First-principles data

crystal; system; theory; calculated direct band gap [eV]; observed
wurtzite AlN; (0001)-plane biaxial strain: +2%; HSE06@PBE; 5.087; unstrained AlN (wurtzite, P63mc): band gap 6.2 eV (298 K)